DFT results

KSbPo2 (C2/c); DFT (r2SCAN); r2SCAN gap without the coupling: 0.65 eV
Heusler SnCuRh2; DFT (r2SCAN); bulk modulus: 200 GPa
Pm-3m TlCl(110) on Pm-3m TlBr(110); r²SCAN+rVV10; work of separation: 0.581 J/m²; shortest distance across: 3.30 Å; interface dipole: -0.224 eV
BaxRu1−xO (x = 0.969) (Fm-3m), random-alloy phase; DFT (r2SCAN); formation energy: -2.66 eV per atom
CaIrB (P-6m2); DFT (r2SCAN); quadrupole coupling size (B): 1.62 MHz; highest NQR line (B): 0.808 MHz
strontium calcium rhodium oxide Sr2CaRhO6 (P2_1/c), 300 K; DFT (r2SCAN); frequency below which heat is carried in 100 nm grains (50%): 65 cm-1; frequency below which heat is carried in 100 nm grains (90%): 227 cm-1
Y2Ru3Ge5 (Ibam); DFT (r2SCAN); elastic constant (C11): 267 GPa; elastic constant (C12): 98.9 GPa; elastic constant (C13): 79.2 GPa; elastic constant (C22): 268 GPa; elastic constant (C23): 101 GPa; elastic constant (C33): 237 GPa
CaFe2O4-type strontium yttrium oxide, vacant strontium site (Va_Sr); r²SCAN with HSE06 band edges (remark: further charges may be stable); transition level above valence band (+2/0): 0.43 eV; transition level below conduction band (+2/0): 4.88 eV; transition level above valence band (-1/-2): 0.93 eV; transition level below conduction band (-1/-2): 4.38 eV
Ag2GaBSe4 (I-4); DFT (r2SCAN); isochoric specific heat at 298 K: 0.297 J/(g K)
Y2Ir2In3 (C2/m); DFT (r2SCAN); electrons per atom (filled shells, In 5p): 2.2; band centre from the Fermi level (filled shells, In 5p): -3.21 eV
CsHS2O7 (P-1), holes in the valence band; HSE06 with spin–orbit coupling (remark: The holes are so heavy that they may hop rather than move in bands, which the calculation assumes); Seebeck coefficient at 300 K (doping 1e+18 per cm³): 744 μV/K; Seebeck coefficient at 300 K (doping 1e+19 per cm³): 545 μV/K; Seebeck coefficient at 300 K (doping 1e+20 per cm³): 346 μV/K; Seebeck coefficient at 300 K (doping 1e+21 per cm³): 146 μV/K
Al6N3P2As (Pm); hybrid DFT (HSE06) (remark: doubtful: it includes the strain energy of another functional's geometry); formation energy: -0.83 eV per atom
MnMoSe4 (P-6m2), at 600 K; r²SCAN+rVV10; frequency below which heat is carried (50%): 56 cm-1; frequency below which heat is carried (90%): 118 cm-1
strontium ruthenium oxide Sr7Ru4O19 (C2/m), (001) surface, Sr termination above O; DFT (r2SCAN); moment within spheres of topmost atoms (Ru): 0.74 μB
potassium lead tin oxide K2PbSnO4 (Pmn2_1); DFT (r2SCAN); formation energy: -1.59 eV per atom
V3WSe8 (Cm), at 300 K; r²SCAN+rVV10; median speed (heat carriers along the best direction): 2.2 km/s; median lifetime (heat carriers along the best direction): 28 ps
2H-TaS2 (P63/mmc); r²SCAN+D3(BJ); density of states within about 0.2 eV of the Fermi level: 0.760 states/eV per atom
lanthanum copper titanium oxide La2CuTiO6 (P2_1/c); r²SCAN and HSE06; static dielectric constant: 35.4
cesium calcium bismuth antimonide Cs2Ca2BiSb (P4mm); r²SCAN+rVV10; formation energy: -0.98 eV per atom
strontium titanium nitride SrTiN2 (P4/nmm); DFT (r2SCAN); lattice thermal conductivity along a at 300 K by the Boltzmann equation in r2SCAN: 11.33 W/(m K); lattice thermal conductivity along b at 300 K by the Boltzmann equation in r2SCAN: 11.33 W/(m K); lattice thermal conductivity along c at 300 K by the Boltzmann equation in r2SCAN: 9.65 W/(m K); free path beyond which half of the heat is carried at 300 K by the Boltzmann equation in r2SCAN: 27.9 nm; mean lattice thermal conductivity with one isotope of each element at 300 K by the Boltzmann equation in r2SCAN: 10.85 W/(m K); share of the heat-carrying phonons' scattering that is by four-phonon collisions at 300 K by the Boltzmann equation in r2SCAN: 6.3 %
SbTe (Pm); r²SCAN+rVV10; formation energy: -0.08 eV per atom
K3TmP2O8 (P2_1/m), 300 K; DFT (r2SCAN); frequency below which heat is carried (50%): 53 cm-1; frequency below which heat is carried (90%): 188 cm-1
strontium hafnium oxide Sr2Hf7O16 (R-3); DFT (r2SCAN); rms displacement at 298 K (Sr, c): 0.067 Å; rms displacement at 298 K (Sr, perpendicular to c): 0.071 Å; rms displacement at 298 K (Hf, c): 0.053 Å; rms displacement at 298 K (Hf, perpendicular to c): 0.056 Å; rms displacement at 298 K (O, c): 0.071 Å; rms displacement at 298 K (O, perpendicular to c): 0.072 Å
thallium mercury palladium chloride Tl2Hg2PdCl8 (C2/m); r²SCAN+rVV10; bulk over shear modulus: 2.24; longitudinal sound speed: 2.42 km/s; transverse sound speed: 1.28 km/s; mean sound speed: 1.43 km/s; Debye temperature: 144 K; minimum lattice thermal conductivity: 0.32 W/(m K)
MgWSiN4 (R-3); DFT (r2SCAN); formation energy: -0.89 eV per atom
SnZn4GeO8 (F-43m); PET-MAD-S 1.6 (machine-learned potential); lowest optical phonon at the zone centre (negative if imaginary): 99.84 cm⁻¹; mean lattice thermal conductivity at 300 K: 7.200 W/(m K); mean lattice thermal conductivity at 300 K with a single isotope of each element: 7.308 W/(m K)
strontium calcium gold nitride Sr2CaAuN (P4/mmm); r²SCAN+rVV10; shear modulus: 27.5 GPa; Young's modulus: 69.8 GPa; Poisson ratio: 0.27; density: 5.59 g/cm³; hydrostatic bulk modulus: 50.9 GPa; universal anisotropy index: 0.50
Al2Ca4Si2O11 (C2); DFT (r2SCAN); density: 3.63 g/cm³; energy above competing phases: 35 meV/atom; cohesive energy: 6.23 eV/atom
ScYGdSbO7 (Imma); DFT (r2SCAN); volume: 12.7 Å³ per atom
Hf3ZrSi4 (Pm); DFT (r2SCAN); field gradient Vzz (Zr): -1.84 ×10²¹ V/m²; field gradient's asymmetry (Zr): 0.07; quadrupole coupling size (Zr): 7.81 MHz; highest NQR line (Zr): 2.34 MHz
Be2(BO3)F (R-3c); DFT (r2SCAN); highest phonon frequency: 1460 cm-1; highest longitudinal phonon frequency at gamma: 1460 cm-1; mean phonon frequency: 628 cm-1; Debye temperature of the mean phonon frequency: 1205 K; widest phonon gap: 219 cm-1; zero point energy: 116.9 meV/atom
Sc6AsPS4 (C2/m); PET-MAD-S 1.6 (machine-learned potential); formation energy: -1.99 eV per atom